TiHf$_2$C$_3$ (P$\bar{3}$m1) | r2SCAN | basal-plane ρλ 26.61 10⁻¹⁶ Ω m² | ρ$_{0λ}$ along c 24.84 10⁻¹⁶ Ω m² | Poisson's ratio (Voigt–Reuss–Hill average) 0.196 | longitudinal sound speed in the polycrystalline material 6.921 km s⁻¹ | transverse elastic wave velocity in the polycrystal 4.255 km s⁻¹ | Debye temperature Θ$_D$ from the average sound velocity 615.4 K
ordered Cd$_{0.25}$Zn$_{0.75}$S$_{0.5}$Se$_{0.5}$ (R3m) | PBEsol (remark: doubtful) | ε$_s$ 10.0
AlBP$_2$ (P$\bar{4}$m2), (110)-plane biaxial strain: -2.25%, cell clamped out of plane | PBEsol (remark: without LO-TO splitting) | highest phonon wavenumber at q = 0 (without LO–TO splitting) 694 cm⁻¹
LiHB$_2$O$_4$ (P1) | r²SCAN0 | calculated E$_g$^dir 10.58 eV | theoretical density 2.78 g cm⁻³ | energy relative to competing phases 49 meV/atom
MnAs$_4$ (P2$_1$/c) | r²SCAN+rVV10 | formation enthalpy -0.15 eV atom⁻¹
Ru$_4$BaKAs$_4$ (Cmmm) | r2SCAN | α$_{sol}$ (flat surface) 57 % | −ε$_1$/ε$_2$ at 633 nm 0.00 | 633 nm reflectivity 45 % | light transmittance τ$_v$ of a layer of thickness 10 nm under daylight illumination 30 % | ΔR between polarizations at 633 nm 5 points | average interband ε$_2$ from 800 to 2500 nm 13.8
LaCoC2 (Amm2) | PBE | theoretical density 6.71 g cm⁻³ | energy relative to competing phases 21 meV/atom | cohesive energy E$_c$ 6.51 eV atom⁻¹ | density of states at the Fermi level 0.38 per eV per atom
CrTlSe$_2$ (R$\bar{3}$m) | r2SCAN | theoretical density 7.29 g cm⁻³ | energy relative to competing phases 8 meV/atom | cohesive energy E$_c$ 3.37 eV atom⁻¹ | density of states at the Fermi level 0.11 per eV per atom
Fe2(SO4)3 (R-3) | r²SCAN+U | theoretical density 3.02 g cm⁻³ | energy relative to competing phases -156 meV/atom [experimental value: density 3.1 g/cm³ (rhombohedral, 298 K)]
KInP2S7 (C2), neutral S vacancy (site 2 of 4), 33-atom cell, from the pure elements | LDA (remark: doubtful: it includes the strain energy of another functional's geometry) | defect formation energy 1.33 eV
zinc-blende AlP (F-43m), +1% biaxial strain in the (001) plane | revPBE+D3 (remark: doubtful: the result may have an error that comes from the set-up or the analysis) | m$_e$* 0.35 mₑ
PbNb2O6 (C2/c) | r2SCAN | theoretical density 6.83 g cm⁻³ | energy relative to competing phases -16 meV/atom | cohesive energy E$_c$ 6.24 eV atom⁻¹ [experimental value: PbNb2O6 (phase not stated): density 6.6 g/cm³ (298 K)]